We ran PET-OMat-S (machine-learned potential) on AsNb₂Sb₃Ta₂ in Pmm2 and found that its cell volume (8 atoms) is 165.0 Å³ and its volume per atom is 20.63 Å³. When AgC₂CuN₂O₂ in P1̄ is calculated with r2SCAN+D3(BJ), the unit cell volume is 111.0 Å³ and the number of atoms in the cell is 8. We ran PBEsol on AsIn₄NP₂ in Pmm2 and found that its unit cell volume is 184.8 Å³, its number of atoms in the cell is 8 and its volume per atom is 23.10 Å³. When Mg8Ag2Sn in C2/m is calculated with r2SCAN, the unit cell volume (22 atoms) is 485.1 Å³. When Ga₂MgSr₄ in R3̄m is calculated with r2SCAN, the unit cell volume (hexagonal axes, 21 atoms) is 730.4 Å³. When Ag₂Cu₂In in R3̄m is calculated with PBEsol, the cell volume V (hexagonal axes, 15 atoms) is 239.9 Å³. We ran PET-MAD-S 1.6 (machine-learned potential) on CsCu in Pm3̄m and found that its unit cell volume is 79.54 Å³, its number of atoms in the cell is 2 and its volume per atom is 39.77 Å³. When O₃Sr₄Te in Pm3̄m is calculated with LDA, the volume of the conventional unit cell is 177.8 Å³, the number of formula units Z is 1 and the volume per atom is 22.22 Å³.